First-principles data

- K2(OH)Br (space group P21/m): r2SCAN+rVV10 unit cell volume (Z = 2) 222.3 Å³
- Nb5Te8 (space group No. 10): r2SCAN+rVV10 unit cell volume (Z = 1) 332.2 Å³
- Nb2Pd3Ag (space group No. 99): DFT (PBEsol) unit-cell volume (Z = 1) 95.07 Å³
- NbWO4 (space group No. 14): MACE-MPA-0 (machine-learned potential) cell volume V 137.2 Å³, number of atoms in the cell 12, volume per atom 11.43 Å³
- Zr3CrN4 (space group No. 166): SevenNet-0 (machine-learned potential) unit cell volume (hexagonal axes, 24 atoms) 271.7 Å³
- Zn2SiSe4 (space group No. 121): HSE06 hybrid DFT volume of the unit cell (Z = 2) 340.5 Å³
- Rb2AgTbCl6 (space group Fm-3m): r2SCAN+rVV10 unit cell volume (40 atoms) 1181 Å³, volume per atom 29.53 Å³
- TlTcO4 (space group Pnma): r2SCAN+rVV10 unit-cell volume 409.7 Å³, number of atoms in the cell 24
- CdZn3S4 (space group No. 8): Stillinger-Weber (force field) unit cell volume 337.0 Å³, number of formula units Z 2
- Hg3MgSe4 (space group R3m): r2SCAN+D3(BJ)-ATM volume of the conventional unit cell (hexagonal axes) 680.4 Å³, number of formula units Z 3, volume per atom 28.35 Å³
- ordered CaZr0.5Ti0.5O3 (space group No. 123): MACE-MPA-0 (machine-learned potential) unit cell volume 131.6 Å³, number of atoms in the cell 10
- In5NP3As (space group No. 44): GFN1-xTB (tight binding) conventional cell volume (Z = 2) 494.4 Å³
- Mo6IrPt (space group No. 200): MACE-MPA-0 (machine-learned potential) conventional cell volume 124.0 Å³, number of formula units Z 1, volume per atom 15.50 Å³
- Rh6CrReAs8 (space group No. 8): PET-OMat-S (machine-learned potential) unit-cell volume (Z = 2) 508.5 Å³
- NbTaS3Se (space group No. 156): DFT-LDA cell volume V 110.9 Å³, number of formula units Z 1
- Hf3Fe2Si3 (space group Cmcm): DFT (PBEsol) cell volume V 475.8 Å³, number of formula units Z 4
- BiSb3S6 (space group No. 8): DFT-LDA volume of the conventional unit cell (Z = 2) 476.4 Å³, volume per atom 23.82 Å³
- CaRbF3 (space group Pm-3m): PBE+D3 volume of the unit cell 91.34 Å³, number of formula units Z 1, volume per atom 18.27 Å³
- BaSr2Ag3O6 (space group No. 12): r2SCAN meta-GGA unit-cell volume (Z = 2) 371.4 Å³
- Be2Al6O11 (space group No. 4): r2SCAN meta-GGA cell volume 643.0 Å³, number of atoms in the cell 76
- K2Na3B3 (space group No. 191): r2SCAN meta-GGA cell volume 487.8 Å³, number of formula units Z 2, volume per atom 30.49 Å³
- hexagonal ZrO: r2SCAN meta-GGA cell volume V 77.21 Å³, number of formula units Z 3
- NaAuSe (space group No. 216): rSCAN unit cell volume (Z = 4) 269.0 Å³, volume per atom 22.42 Å³
- Zr3V3C2N4 (space group No. 156): N12 unit cell volume 122.2 Å³, number of formula units Z 1, volume per atom 10.19 Å³